DFT results

Calculations on Cd1 Hg1 Se1 Te1 (space group No. 160) with HSE06+SOC yield a thermoelectric power of the undoped crystal at 300 K with density-of-states scattering of -192 μV/K, a thermoelectric power of the undoped crystal at 600 K with density-of-states scattering of -113 μV/K and a thermoelectric power of the undoped crystal at 900 K with density-of-states scattering of -88 μV/K. Calculations on CdZnTe2(112) [P-4m2] [zincblende (110)] with a TaRu(101) [P4/mmm] overlayer with r2SCAN+rVV10 yield a shortest interatomic distance across the interface of 2.48 Å and a potential step due to the interface dipole of 0.81 eV.